## tetragonal NdCu2Ge2 [I4/mmm]
DFT-r2SCAN results
remark: metallic, and in good metals electrons carry most of the heat
bulk modulus divided by modulus of rigidity: 1.73
longitudinal wave velocity: 4.89 km/s
S-wave velocity VS: 2.79 km/s
mean acoustic wave velocity: 3.10 km/s
Debye temperature (ΘD): 356 K
minimum lattice thermal conductivity: 0.87 W/mK

## Fe3Rh4Ga [P4/mmm]
DFT-r2SCAN results
remark: metallic, and in good metals electrons carry most of the heat
bulk modulus divided by modulus of rigidity: 2.50
longitudinal wave velocity: 5.73 km/s
S-wave velocity VS: 2.93 km/s
mean acoustic wave velocity: 3.28 km/s
Debye temperature (ΘD): 411 K
minimum lattice thermal conductivity: 1.1 W/mK

## cubic Fe4GaSb12 [Im-3]
DFT-r2SCAN results
remark: metallic, and in good metals electrons carry most of the heat
bulk modulus divided by modulus of rigidity: 1.47
longitudinal wave velocity: 4.36 km/s
S-wave velocity VS: 2.60 km/s
mean acoustic wave velocity: 2.88 km/s
Debye temperature (ΘD): 301 K
minimum lattice thermal conductivity: 0.66 W/mK

## cotunnite-type ThO2
DFT-r2SCAN results
bulk modulus divided by modulus of rigidity: 2.40
longitudinal wave velocity: 4.98 km/s
S-wave velocity VS: 2.58 km/s
mean acoustic wave velocity: 2.89 km/s
Debye temperature (ΘD): 359 K
minimum lattice thermal conductivity: 0.98 W/mK
experiment: ThO2 (Fm-3m): longitudinal speed of sound = 6.02 km/s (298 K), Debye temperature = 245 K (polycrystal, theta_D, listed separately from overall characteristic temperature, X-ray diffraction); ThO2 (fluorite, Fm-3m): transverse speed of sound = 3.12 km/s (polycrystal)

## cubic RhPSe [P2_13]
DFT-r2SCAN results
bulk modulus divided by modulus of rigidity: 1.52
longitudinal wave velocity: 6.46 km/s
S-wave velocity VS: 3.82 km/s
mean acoustic wave velocity: 4.23 km/s
Debye temperature (ΘD): 495 K
minimum lattice thermal conductivity: 1.2 W/mK

## cubic AgMn7O12 [Im-3]
r2SCAN+U results
remark: metallic, and in good metals electrons carry most of the heat
bulk modulus divided by modulus of rigidity: 2.71
longitudinal wave velocity: 7.29 km/s
S-wave velocity VS: 3.62 km/s
mean acoustic wave velocity: 4.07 km/s
Debye temperature (ΘD): 564 K
minimum lattice thermal conductivity: 1.8 W/mK

## tetragonal TiTa4Nb5 [P4/mmm]
DFT-r2SCAN results
remark: metallic, and in good metals electrons carry most of the heat
bulk modulus divided by modulus of rigidity: 4.10
longitudinal wave velocity: 4.48 km/s
S-wave velocity VS: 1.92 km/s
mean acoustic wave velocity: 2.17 km/s
Debye temperature (ΘD): 247 K
minimum lattice thermal conductivity: 0.67 W/mK

## congolite (Fe3B7O13Cl)
r2SCAN+U results
bulk modulus divided by modulus of rigidity: 1.66
longitudinal wave velocity: 8.60 km/s
S-wave velocity VS: 4.97 km/s
mean acoustic wave velocity: 5.52 km/s
Debye temperature (ΘD): 777 K
minimum lattice thermal conductivity: 2.3 W/mK

## TiTa3Cr8 [R3m]
DFT-r2SCAN results
remark: metallic, and in good metals electrons carry most of the heat
bulk modulus divided by modulus of rigidity: 2.77
longitudinal wave velocity: 5.98 km/s
S-wave velocity VS: 2.95 km/s
mean acoustic wave velocity: 3.31 km/s
Debye temperature (ΘD): 414 K
minimum lattice thermal conductivity: 1.2 W/mK

## Ba3CrSn2O9 [C2/m]
r2SCAN+U results
bulk modulus divided by modulus of rigidity: 1.53
longitudinal wave velocity: 6.59 km/s
S-wave velocity VS: 3.90 km/s
mean acoustic wave velocity: 4.32 km/s
Debye temperature (ΘD): 541 K
minimum lattice thermal conductivity: 1.4 W/mK

## tetragonal Pd7P2Te [I4/mmm]
DFT-r2SCAN results
remark: metallic, and in good metals electrons carry most of the heat
bulk modulus divided by modulus of rigidity: 5.43
longitudinal wave velocity: 4.42 km/s
S-wave velocity VS: 1.70 km/s
mean acoustic wave velocity: 1.93 km/s
Debye temperature (ΘD): 228 K
minimum lattice thermal conductivity: 0.69 W/mK

## orthorhombic C17H14O3 [Cmc2_1]
r2SCAN+rVV10 results
bulk modulus divided by modulus of rigidity: 2.18
longitudinal wave velocity: 3.66 km/s
S-wave velocity VS: 1.95 km/s
mean acoustic wave velocity: 2.18 km/s
Debye temperature (ΘD): 314 K
minimum lattice thermal conductivity: 0.98 W/mK

## Bi2Sb2S3 [R-3m]
r2SCAN+rVV10 results
bulk modulus divided by modulus of rigidity: 1.73
longitudinal wave velocity: 3.11 km/s
S-wave velocity VS: 1.78 km/s
mean acoustic wave velocity: 1.98 km/s
Debye temperature (ΘD): 194 K
minimum lattice thermal conductivity: 0.40 W/mK

## monoclinic La8YMg2 [C2/m]
DFT-r2SCAN results
remark: metallic, and in good metals electrons carry most of the heat
bulk modulus divided by modulus of rigidity: 2.04
longitudinal wave velocity: 2.89 km/s
S-wave velocity VS: 1.57 km/s
mean acoustic wave velocity: 1.76 km/s
Debye temperature (ΘD): 159 K
minimum lattice thermal conductivity: 0.31 W/mK

## hexagonal Cs3Fe2F9 [P6_3/mmc]
r2SCAN+U results
bulk modulus divided by modulus of rigidity: 2.04
longitudinal wave velocity: 3.04 km/s
S-wave velocity VS: 1.65 km/s
mean acoustic wave velocity: 1.85 km/s
Debye temperature (ΘD): 208 K
minimum lattice thermal conductivity: 0.51 W/mK

## ZrNb2Al4 [I4/mmm]
DFT-r2SCAN results
remark: metallic, and in good metals electrons carry most of the heat
bulk modulus divided by modulus of rigidity: 1.45
longitudinal wave velocity: 7.10 km/s
S-wave velocity VS: 4.25 km/s
mean acoustic wave velocity: 4.71 km/s
Debye temperature (ΘD): 539 K
minimum lattice thermal conductivity: 1.3 W/mK